DFT results

According to r2SCAN + spin-orbit coupling, Hf₂ON₂ [P1] has a spin-splitting energy ΔE (VB) of 27 meV, a magnitude of the conduction-band spin splitting of 0.00 meV and a coefficient α of the linear-in-k spin splitting in the conduction band of 0.07 eV Å.
According to r2SCAN + spin-orbit coupling, In₂CaO₄ [Cmcm] has a spin-splitting energy ΔE (VB) of 0.00 meV, a valence-band spin-splitting constant of 0.00 eV Å, a magnitude of the conduction-band spin splitting of 0.00 meV and a coefficient α of the linear-in-k spin splitting in the conduction band of 0.00 eV Å.
At the r2SCAN + spin-orbit coupling level, AgBa₂O₂Cl [R3̄m] shows a spin-splitting energy ΔE (VB) of 0.00 meV, a valence-band spin-splitting constant of 0.00 eV Å, a magnitude of the conduction-band spin splitting of 0.00 meV and a coefficient α of the linear-in-k spin splitting in the conduction band of 0.00 eV Å.
At the r2SCAN + spin-orbit coupling level, C₁₀H₂₀O₄ [P1̄] shows a spin-splitting energy ΔE (VB) of 0.00 meV, a valence-band spin-splitting constant of 0.00 eV Å, a magnitude of the conduction-band spin splitting of 0.00 meV and a coefficient α of the linear-in-k spin splitting in the conduction band of 0.00 eV Å.
According to r2SCAN + spin-orbit coupling, K₂C₂ [I4₁/acd] has a spin-splitting energy ΔE (VB) of 0.00 meV, a valence-band spin-splitting constant of 0.00 eV Å, a magnitude of the conduction-band spin splitting of 0.00 meV and a coefficient α of the linear-in-k spin splitting in the conduction band of 0.00 eV Å.
According to r2SCAN + spin-orbit coupling, RnF₄ [P2₁/c] has a spin-splitting energy ΔE (VB) of 0.00 meV, a valence-band spin-splitting constant of 0.00 eV Å, a magnitude of the conduction-band spin splitting of 0.00 meV and a coefficient α of the linear-in-k spin splitting in the conduction band of 0.00 eV Å.
According to r2SCAN + spin-orbit coupling, YPbKBr₆ [P3̄1c] has a spin-splitting energy ΔE (VB) of 0.00 meV, a valence-band spin-splitting constant of 0.00 eV Å, a magnitude of the conduction-band spin splitting of 0.00 meV and a coefficient α of the linear-in-k spin splitting in the conduction band of 0.00 eV Å.
According to r2SCAN + spin-orbit coupling, K2AuAt [P21/m] has a spin-splitting energy ΔE (VB) of 0.00 meV, a valence-band spin-splitting constant of 0.00 eV Å, a magnitude of the conduction-band spin splitting of 0.00 meV and a coefficient α of the linear-in-k spin splitting in the conduction band of 0.00 eV Å.
According to r2SCAN + spin-orbit coupling, BaYF5 [C2/c] has a spin-splitting energy ΔE (VB) of 0.00 meV, a valence-band spin-splitting constant of 0.00 eV Å, a magnitude of the conduction-band spin splitting of 0.00 meV and a coefficient α of the linear-in-k spin splitting in the conduction band of 0.00 eV Å.
According to r2SCAN + spin-orbit coupling, LuO₂H₂Cl [Pnma] has a spin-splitting energy ΔE (VB) of 0.00 meV, a valence-band spin-splitting constant of 0.00 eV Å, a magnitude of the conduction-band spin splitting of 0.00 meV and a coefficient α of the linear-in-k spin splitting in the conduction band of 0.00 eV Å.
According to r2SCAN + spin-orbit coupling, Cu₂Mg₂Ca₃As₄ [P3̄m1] has a spin-splitting energy ΔE (VB) of 0.00 meV, a valence-band spin-splitting constant of 0.00 eV Å, a magnitude of the conduction-band spin splitting of 0.00 meV and a coefficient α of the linear-in-k spin splitting in the conduction band of 0.00 eV Å.
At the r2SCAN + spin-orbit coupling level, Bi₄Ni₄ZrHf₂ [I4̄2m] shows a spin-splitting energy ΔE (VB) of 31 meV, a valence-band spin-splitting constant of 0.52 eV Å and a magnitude of the conduction-band spin splitting of 0.00 meV.
According to r2SCAN + spin-orbit coupling, VAlO₄ [P1̄] has a spin-splitting energy ΔE (VB) of 0.00 meV, a valence-band spin-splitting constant of 0.00 eV Å, a magnitude of the conduction-band spin splitting of 0.00 meV and a coefficient α of the linear-in-k spin splitting in the conduction band of 0.00 eV Å.
According to r2SCAN + spin-orbit coupling, BaVO2(AsO4) [P21/c] has a spin-splitting energy ΔE (VB) of 0.00 meV, a valence-band spin-splitting constant of 0.00 eV Å, a magnitude of the conduction-band spin splitting of 0.00 meV and a coefficient α of the linear-in-k spin splitting in the conduction band of 0.00 eV Å.
At the r2SCAN + spin-orbit coupling level, C17H10N2O4 [P-1] shows a spin-splitting energy ΔE (VB) of 0.00 meV, a valence-band spin-splitting constant of 0.00 eV Å, a magnitude of the conduction-band spin splitting of 0.00 meV and a coefficient α of the linear-in-k spin splitting in the conduction band of 0.00 eV Å.
At the r2SCAN + spin-orbit coupling level, Ga₂NaCsH₈ [R3̄] shows a spin-splitting energy ΔE (VB) of 0.00 meV, a valence-band spin-splitting constant of 0.00 eV Å, a magnitude of the conduction-band spin splitting of 0.00 meV and a coefficient α of the linear-in-k spin splitting in the conduction band of 0.00 eV Å.